r2SCAN+rVV10 shifted to the HSE06 gap run on KTl₂NdBr₆ (R3) (remark: 4f levels left out) finished: onset of direct absorption at 1 per μm = 4.86 eV, calculated onset above band gap = 0.15 eV, onset of direct absorption at 10 per μm = 4.90 eV, direct absorption at 589 nm = 0.00 per μm, efficiency of an ideal solar cell 0.5 μm thick by direct absorption = 0.0 %